According to r2SCAN + spin-orbit coupling, n-type conduction in ordered Mg0.125Zn0.875O in No. 8 has a peak thermoelectric power factor per relaxation time at 300 K of 1.9 ×10¹⁰ W/(m K² s), a peak thermoelectric power factor per relaxation time at 600 K of 5.3 ×10¹⁰ W/(m K² s) and a peak thermoelectric power factor per relaxation time at 900 K of 9.6 ×10¹⁰ W/(m K² s).
According to LDA, ordered Ge0.5Si0.5C in No. 187 (under an applied pressure of 6 GPa) has a calculated min. direct gap of 1.449 eV.